Simulation summary

Crystal; Space group; Case; Theory; Remark; Result
V2O3(SeO4)2; C2/c; Si on V's site; HSE06; -; "(+3/+2) defect level above the top of the valence band 0.48 eV; (+3/+2) defect level below the bottom of the conduction band 3.25 eV; (+2/+1) defect level above the top of the valence band 1.77 eV; (+2/+1) defect level below the bottom of the conduction band 1.96 eV; (+1/0) defect level above the top of the valence band 1.91 eV; (+1/0) defect level below the bottom of the conduction band 1.83 eV"
La2P4O13 (lanthanum tetraphosphate); C2/c; -; r²SCAN + SOC; -; "spin-splitting energy ΔE (VB) 0.00 meV; valence-band linear Rashba/Dresselhaus spin-splitting coefficient 0.00 eV Å; magnitude of the conduction-band spin splitting 0.00 meV; conduction band spin splitting parameter αc 0.00 eV Å"
CsTlTcF6; P42nm; -; r2SCAN; -; "shortest Tc–F bond length 1.94 Å; shortest Tl–F bond length 2.74 Å; shortest Cs–F bond length 2.83 Å"
Ti2CrRh; P4/mmm; (110) face, film 4.2 angstroms in thickness; PBEsol+DMFT; -; "largest paramagnetic-state d-shell local moment at long times 0.578 Bohr magnetons; largest equal-time local magnetic moment of any d shell 2.141 Bohr magnetons; mass enhancement m*/m 1.331"
CH7Ga3O; P-1; (010) in-plane biaxial strain of -3.6%, no out-of-plane cell relaxation; HSE06+D3(BJ); doubtful; hole eff. mass (directional harmonic avg.) 0.898 m_0
BaPt(PO4)2; C2/m; -; r2SCAN; -; "C44 39.0 GPa; C55 38.0 GPa; C66 40.6 GPa; C15 -12.1 GPa; C25 -15.9 GPa; C35 -21.0 GPa"
Sr6TiO8; Fm-3m; -; rigid-ion Morse (force field); -; "aggregate compressional wave velocity VP 5.429 km s⁻¹; transverse sound velocity vt of the polycrystalline aggregate 3.117 km s⁻¹; θD from the mean sound velocity 399.1 K"
Y4NSe2S; P2/m; -; r2SCAN; -; "electric field gradient Vzz at N -0.64 ×10²¹ V/m²; EFG asymmetry parameter η at the N site 0.20; absolute value of eQV_zz/h at the nitrogen nucleus 0.314 MHz; highest NQR transition frequency for N 0.251 MHz; electric field gradient Vzz at S -1.11 ×10²¹ V/m²; EFG asymmetry parameter η at the S site 0.83"
La2ZnIn; P4/mmm; -; r2SCAN; -; "shear elastic modulus 24.0 GPa; tensile modulus 61.8 GPa; Poisson ratio (ν) 0.29; ρ_calc 6.63 g/cm3; bulk modulus under hydrostatic loading 48.8 GPa; universal anisotropy index (5G_V/GR + KV/KR − 6) 1.2"
Sr2RhAgN; P4/mmm; -; r2SCAN; -; ΔHf -0.54 eV/atom
Na2Mn3Cl8; R-3m; -; r²SCAN+U; -; "single-axis rms displacement u_rms (Na, 0 K) 0.077 Å; single-axis rms displacement u_rms (Mn, 0 K) 0.053 Å; single-axis rms displacement u_rms (Cl, 0 K) 0.061 Å"
Ca2AuBi; P4/mmm; -; r²SCAN+rVV10; -; "electric field gradient Vzz at Ca -0.54 ×10²¹ V/m²; EFG asymmetry parameter η at the Ca site 0.71; absolute value of eQV_zz/h at the calcium nucleus 0.532 MHz; highest NQR transition frequency for Ca 0.108 MHz; electric field gradient Vzz at Bi 17.3 ×10²¹ V/m²; EFG asymmetry parameter η at the Bi site 0.00"
ordered Hf0.5Zr0.5O2; Pc; Y-for-Hf substitution, ordered alloy; HSE06; -; "(0/−1) defect level above the top of the valence band 0.60 eV; (0/−1) defect level below the bottom of the conduction band 4.98 eV"
MnPdSb6; C2/m; -; r²SCAN+rVV10; -; ρλ along the worst axis 27.7 ×10⁻¹⁶ Ω m²
ScPd3(100) (Pm-3m) on a PbSe(100) (Fm-3m) substrate; -; -; r²SCAN+rVV10; -; "closest atomic contact across the interface 2.51 Å; interface dipole potential 0.194 eV"
RbZnCoH6; P312; -; SevenNet-0+D3(BJ) (machine-learned potential); doubtful: it relaxed to a cell whose proportions differ from the given one's by over 8%; K0 46 GPa